We ran DFT-r2SCAN on Cd4GeS6 (Cc) and found that its unit cell volume is 1048 Å³ and its number of formula units Z is 4. When cristobalite-like GeSe2 (I-42d) is calculated with DFT-PBEsol, the unit-cell volume (12 atoms) is 320.0 Å³ and the volume per atom is 26.67 Å³. We ran DFT-r2SCAN on Li2BeCl4 (Pnma) and found that its conventional cell volume is 527.5 Å³ and its number of atoms in the cell is 28. We ran PBE0 on simmonsite Na2LiAlF6 and found that its conventional cell volume is 211.4 Å³ and its number of atoms in the cell is 20. We ran DFT-r2SCAN on CdAlB4 (P6/mmm) (remark: doubtful) and found that its unit cell volume (Z = 1) is 58.73 Å³. We ran DFT-PBEsol on FeCo3 (Pm-3m) and found that its cell volume V is 42.26 Å³ and its number of atoms in the cell is 4. When Pb3SiO8 (Cmmm) is calculated with DFT-r2SCAN, the conventional cell volume is 295.7 Å³ and the number of formula units Z is 2. When Sn2P2S6 (Pc) is calculated with PBE0 (remark: it relaxed far from the starting structure), the cell volume is 507.2 Å³ and the number of formula units Z is 2. When PtBeSi (F-43m) is calculated with DFT-r2SCAN, the cell volume V is 171.5 Å³ and the number of atoms in the cell is 12. We ran r2SCAN+D4 on PtTeCl (P-1) and found that its volume of the unit cell (6 atoms) is 155.8 Å³ and its volume per atom is 25.97 Å³. We ran rigid-ion Morse (force field) on Ba4ZrTiSn2O12 (I4/mmm) and found that its unit cell volume is 555.3 Å³, its number of formula units Z is 2 and its volume per atom is 13.88 Å³. When Pb2WO5 (C2/m) is calculated with DFT-r2SCAN, the unit-cell volume (32 atoms) is 564.8 Å³. We ran HSEsol on AgPN2 (I-42d) and found that its cell volume (Z = 4) is 171.8 Å³. We ran DFT-r2SCAN on Y2Rh2Au (P4/mbm) and found that its unit-cell volume (Z = 2) is 201.3 Å³. We ran r2SCAN+SOC on LaGa2Si2 (P-3m1) and found that its conventional cell volume (Z = 1) is 109.0 Å³ and its volume per atom is 21.80 Å³. When SrBiSeS (R3m) is calculated with DFT-PBEsol, the unit cell volume (hexagonal axes, 12 atoms) is 329.1 Å³ and the volume per atom is 27.42 Å³.